[r2SCAN] Sc3Mg4Al (P4mm): unit cell volume = 175.4 Å³, number of atoms in the cell = 8
[r2SCAN+rVV10] Ba₂CuO₃Br (C2/m): cell volume V = 301.3 Å³, number of formula units Z = 2
[r2SCAN] NbCo₂Pd (I4/mmm): unit cell volume (Z = 2) = 110.1 Å³
[optB86b-vdW] FrYTe2 (P63/mmc): cell volume V = 314.4 Å³, number of atoms in the cell = 8
[B3LYP] Cr2AlC MAX phase (P63/mmc): unit cell volume (8 atoms) = 93.84 Å³
[LDA] Ni₂Cu (P3̄m1): volume of the conventional unit cell = 30.89 Å³, number of formula units Z = 1, volume per atom = 10.30 Å³
[r2SCAN] zincblende indium phosphide: unit cell volume (Z = 4) = 206.1 Å³
[r2SCAN] NbSn2 (I4/mcm): cell volume = 269.6 Å³, number of atoms in the cell = 12, volume per atom = 22.47 Å³
[r2SCAN] CdTe5 (P2/m): unit cell volume (Z = 1) = 192.3 Å³, volume per atom = 32.05 Å³
[PBEsol] Cd₄HgSe₅ (Imm2): cell volume = 567.8 Å³, number of formula units Z = 2
[r2SCAN+D3(BJ)-ATM] RaInO6I (P312): volume of the conventional unit cell (Z = 1) = 150.2 Å³, volume per atom = 16.69 Å³
[LDA] VAu₅As (P4/mmm) (remark: not the ground state): volume of the conventional unit cell (7 atoms) = 122.1 Å³, volume per atom = 17.45 Å³
[PBEsol] Li4MoO5 (C2/c): unit cell volume = 404.0 Å³, number of atoms in the cell = 40, volume per atom = 10.10 Å³
[optB88-vdW] MgSc₂In (Cmcm): unit cell volume = 354.3 Å³, number of atoms in the cell = 16, volume per atom = 22.15 Å³
[PBEsol] TiNb₃C₂N₂ (I4/mmm): volume of the conventional unit cell (16 atoms) = 167.9 Å³
[PET-OMat-S (machine-learned potential)] Nb₂WZn (P4/mmm): unit-cell volume = 67.38 Å³, number of formula units Z = 1
[optB88-vdW] Hg₃AsCl₃ (Pm): cell volume = 209.3 Å³, number of atoms in the cell = 7
[r2SCAN] CsBaBiF6 (P21/m): cell volume V = 358.2 Å³, number of atoms in the cell = 18
[r2SCAN+U] LiFeSiO4 (Pna21): unit cell volume = 342.7 Å³, number of formula units Z = 4
[optB86b-vdW] CuAl (P6/mmm): unit cell volume (6 atoms) = 90.67 Å³
[r2SCAN] cubic fluorite tin dioxide: unit cell volume (Z = 4) = 130.8 Å³, volume per atom = 10.90 Å³
[r2SCAN] Sr2AgFe2N3 (C2/c): unit-cell volume = 514.6 Å³, number of formula units Z = 4
[r2SCAN+D4] Lu₂BiSbO₆ (R3): unit cell volume (hexagonal axes, 30 atoms) = 483.6 Å³
[RPBE] RbCdF3 (Pm-3m): conventional cell volume = 95.67 Å³, number of atoms in the cell = 5